DFT results

Formula; Symmetry; Functional; Remark; Magnetic moment [μB per formula unit]
NaRhAs; Cmcm; DFT-r2SCAN; -; 0.00
CrF2; P21/c; revPBE+D3; "D3 may have made this false; in its own antiferromagnetic order"; 0.00
RbNaPtC₂; P-3m1; r2SCAN+rVV10; -; 0.00
Li3Nb3Se2S4; P-62m; HSEsol; -; 0.00
Li₂MnV(PO₄)₂(OH)₂; P-1; r2SCAN+U; -; 0.00
FeCoF₂Cl₂; Cmmm; DFT (LDA); another spin order may be lower; 1.47
RuPd₈; I4/mmm; PBEsol+SOC; -; 3.78
SrGe₂; P6₃/mmc; DFT-r2SCAN; -; 0.00
Hf₃Sn₂B₃; P-6m2; DFT-r2SCAN; -; 0.00
CrBO3; R-3c; HSE03; other calculations of this phase find no net moment; 3.0
Pd₂Co₃In₃; P-62m; DFT-r2SCAN; another spin order may be lower; 5.18
MoCo₂Au₂; P-3m1; DFT-r2SCAN; another spin order may be lower; 3.47
Tb3Pd4In; P4/mmm; DFT-r2SCAN; 4f moments left out; 0.00
Sr2CuIrO6; I4/m; r2SCAN+U; -; 0.00
Ni₄PdPt; F-43m; DFT-r2SCAN; -; 3.29
CaScGe₂; P2₁/m; DFT-PBEsol; -; 0.00